Compound	Space group	System	Theory	Result
2H-CuScO2	P63/mmc	(10-11) surface, ending in half a plane of Sc over O, from the bulk band edges	hybrid DFT (HSE06)	surface electron affinity 0.29 eV
monoclinic ZrSnF6	P2/c, No. 13	(011) facet, outermost layer F (out of ZrF), subsurface F, F, Zr (out of ZrF) and SnF, from the bulk band edges	hybrid DFT (HSE06)	surface electron affinity 3.40 eV
orthorhombic CdHg2Se2Te	Cmc21, No. 36	(100) facet, film 19.8 angstroms in thickness	DFT (r2SCAN)	surface electron affinity 4.79 eV
NaAcTe2	-	thin (11-20)-oriented layer, slab thickness ca. 9 Å, Miller indices {110} in the underlying cubic lattice, Bi substitution at the outermost Ac positions	DFT (PBEsol)	electron affinity 3.90 eV